Q: What does PET-OMAD-S (machine-learned potential) give for In4AsSb3 [I-42m]?
A: The elastic stiffness constant C44 is 27.83 GPa, the Voigt-Reuss-Hill Poisson ratio ν_VRH is 0.294, the empirically predicted hardness HV is 3.142 GPa, the polycrystalline longitudinal sound velocity is 3.547 km/s, the polycrystalline shear wave velocity is 1.915 km/s and the Debye temperature derived from elastic moduli is 198.6 K.